First-principles data

Calculations on NbLiS3 [R-3] with DFT-HSE06 yield a cell volume V (hexagonal axes) of 590.3 Å³ and a number of formula units Z of 6. Calculations on InO [I4/mmm] with GAM yield a cell volume V of 155.9 Å³, a number of atoms in the cell of 8 and a volume per atom of 19.49 Å³. Calculations on KFeZr2O6 [P4/mmm] with CHGNet 0.3.0 (machine-learned potential) yield a cell volume V of 138.3 Å³ and a number of atoms in the cell of 10. Calculations on GeSi2N4 [R3m] with CHGNet 0.3.0 (machine-learned potential) yield a cell volume V (hexagonal axes) of 382.1 Å³, a number of atoms in the cell of 42 and a volume per atom of 9.097 Å³. Calculations on MgCaSi [Pnma] with DFT-PBE yield a cell volume V (Z = 4) of 275.2 Å³. Calculations on Pb2HfNbO6 [P4/mmm] with DFT-PBE yield a cell volume V (10 atoms) of 139.3 Å³. With DFT-PBE, we obtain for TaLi7O6 [R3] a cell volume V (hexagonal axes) of 395.7 Å³ and a number of atoms in the cell of 42. Calculations on PdNiTi4 [P4/mmm] with DFT-HSE06 yield a cell volume V of 90.78 Å³ and a number of formula units Z of 1. With r2SCAN+rVV10, we obtain for MgCu2O4 [Fd-3m] a cell volume V of 566.2 Å³ and a number of atoms in the cell of 56. With HSEsol, we obtain for Zn15SnSi16As16P16 [C2] a cell volume V (128 atoms) of 2565 Å³. Calculations on WSiB [Pnma] with DFT-r2SCAN yield a cell volume V of 142.4 Å³ and a number of formula units Z of 4. With DFT-r2SCAN, we obtain for CrMn3RbS4 [P2] a cell volume V (Z = 1) of 227.9 Å³ and a volume per atom of 25.32 Å³. With r2SCAN+rVV10, we obtain for LaSb [P4/mmm] a cell volume V of 59.96 Å³, a number of formula units Z of 1 and a volume per atom of 29.98 Å³. With DFT-PBEsol, we obtain for InZr2N MAX phase a cell volume V of 136.4 Å³ and a number of atoms in the cell of 8. Calculations on TiMnRhGe [F-43m] with PET-OMat-S+D3(BJ) (machine-learned potential) yield a cell volume V of 206.9 Å³ and a number of atoms in the cell of 16. Calculations on Bi2In2Ni3 [C2/m] with SevenNet-0 (machine-learned potential) yield a cell volume V (Z = 2) of 275.4 Å³. With DFT-PBE, we obtain for AlInPSb [R3m] a cell volume V (hexagonal axes) of 336.2 Å³ and a number of atoms in the cell of 12. Calculations on Mn2MgSrO5 [Pmmm] with DFT-PBEsol (remark: not the ground state) yield a cell volume V (9 atoms) of 103.1 Å³ and a volume per atom of 11.45 Å³. With DFT-HSE06, we obtain for La2SrO4 [Pnma] a cell volume V of 469.0 Å³ and a number of formula units Z of 4. Calculations on Al2GaNi5 [Cmmm] with DFT-r2SCAN yield a cell volume V (16 atoms) of 181.9 Å³ and a volume per atom of 11.37 Å³. With DFT-r2SCAN, we obtain for AuCuRh2Mg4 [R-3m] a cell volume V (hexagonal axes, Z = 3) of 367.9 Å³. Calculations on TiAl2O5 [Pnnm] with DFT-r2SCAN yield a cell volume V (32 atoms) of 374.0 Å³. Calculations on K3CuAu2Bi2 [C2/m] with r2SCAN+rVV10 yield a cell volume V of 467.7 Å³ and a number of formula units Z of 2. With EAM (force field), we obtain for Pd2Co5 [C2/m] a cell volume V (14 atoms) of 173.6 Å³. With DFT-PBE, we obtain for Bi2Te3 [Pnma] a cell volume V (20 atoms) of 753.8 Å³ and a volume per atom of 37.69 Å³. Calculations on HfC [P6_3mc] with DFT-PBEsol yield a cell volume V (8 atoms) of 113.8 Å³. With DFT-r2SCAN, we obtain for Ir2Sr3O9 [R-3c] a cell volume V (hexagonal axes) of 1093 Å³ and a number of formula units Z of 6. With DFT-PBEsol, we obtain for CoPt4Fe5 [Pmmm] a cell volume V (Z = 1) of 129.2 Å³. Calculations on InPtSb [F-43m] with DFT-r2SCAN yield a cell volume V of 271.7 Å³ and a number of atoms in the cell of 12. Calculations on Al6PtCa [P4/mmm] with DFT-r2SCAN yield a cell volume V of 154.9 Å³, a number of formula units Z of 1 and a volume per atom of 19.36 Å³. Calculations on CdZn2TeO6 [R3] with r2SCAN-L yield a cell volume V (hexagonal axes) of 353.4 Å³ and a number of formula units Z of 3. With DFT-PBEsol, we obtain for RbLiPb2S3 [Cm] a cell volume V of 431.7 Å³ and a number of formula units Z of 2.